Simulation summary

We ran r2SCAN with spin–orbit coupling on holes in tetragonal SmBi2O4Cl (space group #123) and found that its maximum S²σ/τ at 300 K for abs(S) ≥ 100 μV/K is 12 ×10¹⁰ W/(m K² s).

When the (11-20) surface of Hf5ZnSb3 (space group P63/mcm) is calculated with r2SCAN, the surface energy σ is 1.51 J/m2.

We ran r2SCAN on triclinic NdCuW2O8 (space group #2) (remark: has imaginary modes) and found that its most negative phonon frequency is -53 cm⁻¹, its largest phonon frequency in the Brillouin zone is 923 cm⁻¹ and its highest long-wavelength LO phonon frequency ω_LO is 921 cm⁻¹.

When Li on the Cd site (LiCd) in cubic MgCd3S4 (space group #215) (Δμ at the growth limit of lowest defect ΔH_f) is calculated with r2SCAN+rVV10 with HSE06 band edges, the formation energy at the VBM for charge state +1 is 1.00 eV, the formation energy at the VBM for charge state 0 is 1.27 eV and the formation energy at the VBM for charge state -1 is 1.79 eV.

We ran PBEsol on triclinic CaAlGa3O7 (space group #1) and found that its volume per atom is 13.2 Å^3/atom.

When ScGaSi (space group C2/m) is calculated with r2SCAN, the plasma frequency is 3.33 eV, the root-mean-square Fermi velocity is 4.99 ×10⁵ m/s, the ρ·λ is 24.4 ×10⁻¹⁶ Ω m², the plasma frequency along the direction where it is lowest is 3.05 eV, the maximum Drude plasma frequency is 3.78 eV and the ρλ product along the best axis is 20.5 ×10⁻¹⁶ Ω m².

When tetragonal ScZrGa (space group #107) is calculated with PET-OMat-S (machine-learned potential), the lowest q = 0 optical phonon frequency ν_opt (minus sign if imaginary) is 143.2 cm⁻¹.

We ran PBEsol+SOC on cubic VNi7 (space group #225) and found that its magnetic moment is 0.17 μ_B/atom.

When TiMoS3Se (space group P3m1) (+1.5% uniaxial strain along [11-20]) is calculated with GFN1-xTB (tight binding) (remark: doubtful: it relaxed to a cell whose proportions differ from the given one's by over 8%), the volume per atom is 18.2 Å^3/atom.

When tetragonal WGe2 (space group #139) (under uniaxial strain of -0.75% in the [100] direction) is calculated with BEEF-vdW, the lowest q = 0 optical phonon frequency ν_opt (minus sign if imaginary) is 166.2 cm⁻¹.

When P6/mmm MgB2(0001) on R3m InSe(0001) is calculated with r2SCAN+rVV10 (remark: this method failed a lab check: work of separation), the ideal work of separation is 1.36 J/m2.

We ran r2SCAN+rVV10 on a-Ta0.71Bi0.29O2.21 (remark: a learned potential made the glass; this method failed its lab check; its conductivities tend to be low) and found that its thermal conductivity at 100 K from Allen-Feldman theory is 0.325 W/m-K, its thermal conductivity at 150 K from Allen-Feldman theory is 0.437 W/m-K, its thermal conductivity at 200 K from Allen-Feldman theory is 0.522 W/m-K, its thermal conductivity at 250 K from Allen-Feldman theory is 0.584 W/m-K, its thermal conductivity at 400 K from Allen-Feldman theory is 0.688 W/m-K and its thermal conductivity at 500 K from Allen-Feldman theory is 0.722 W/m-K.

We ran r2SCAN with spin–orbit coupling on monoclinic Y3PO3 (space group #12) and found that its Seebeck coefficient at zero doping and T = 900 K is 829 uV/K.

We ran r2SCAN on tetragonal Fr2NaLiSe2 (space group #115) (under uniaxial strain of +3% in the [100] direction) and found that its median photon energy of the optical transitions is 5.939 eV, its strain energy is 2.300 meV atom⁻¹ and its σ (uniaxial, tension positive) is 0.730 GPa.

We ran r2SCAN on a neutral vacancy on the O sublattice (VO) in calciotantite (CaTa4O11) (under O-rich growth conditions, lattice site 4f (1/3, 2/3, 0.03)) and found that its formation enthalpy is 5.06 eV.

When orthorhombic NbTe5 (space group #63) is calculated with vdW-DF-cx, the ρ_calc is 6.75 g/cm³, the ΔE vs. competing phases is 65 meV atom⁻¹ and the electronic DOS g(E_F) is 0.55 per eV per atom.